Computed values

Mg6CoNi2 intermetallic in P2, no. 3; GGA-PBEsol; minimum first-shell distance around Co 2.560 angstrom; longest Co bond length in the first coordination shell 2.664 angstrom